Calculated properties

r²SCAN gives Y8Ge5P (No. 82) an absorption of a small sphere in water (400 to 700 nm) of 16 μm²/μm³ and an absorption of a small sphere in water (700 to 1350 nm) of 4.8 μm²/μm³.